r2SCAN+rVV10 run on LiBiUS4 in Imma finished: electron density of states mass = 4.9 m_e, effective density of conduction states at 300 K = 2.7e+20 per cm³, distance to the next conduction band of its spin = 0.00 eV, hole mass = 2.4 m_e, hole density of states mass = 6.2 m_e, effective density of valence states at 300 K = 3.9e+20 per cm³
r²SCAN run on tetragonal Na2IrF6 in P42/mnm, no. 136 finished: electron mass (in the ab plane) = 42 m_e, electron mass (along c) = 27 m_e